When a (100)-oriented surface of Ni4Co4Sc5Si2 [No. 88] is calculated with RPBE (remark: on the ScNi side of (100), next to Co, Ni and Sc), the RPBE energy barrier for N2 dissociation from the molecularly adsorbed state is 0.60 eV and the RPBE energy of N2 fragments coadsorbed on neighboring sites is -2.54 eV.

When interstitial Te in BaSc2Te4 [Pnma] (in the growth that favours it most) is calculated with r²SCAN+rVV10 with HSE06 band edges (remark: further charges may be stable), the defect formation enthalpy with the Fermi energy at midgap is 1.81 eV.

When γ-calcium sulphate [No. 181] is calculated with r2SCAN, the Fröhlich polaron constant α of conduction electrons is 3.31, the polaron binding energy for electrons is 202 meV, the polaronic electron mass is 1.3 m₀, the Fröhlich polaron coupling constant for holes is 8.14 and the mean energy of the longitudinal polar phonons is 58 meV.

When a (11-20)-oriented surface of SnPd3Sc2 [No. 164] is calculated with r2SCAN (remark: on (11−20), C next to Sc, H to Pd and Sc), the r2SCAN E_act for surface dissociation of CH4 (gas-phase initial state) is 0.628 eV, the E_a(CH4* dissociation, r2SCAN) is 0.82 eV and the energy of the CH4 dissociation transition state with the r2SCAN functional is 0.63 eV.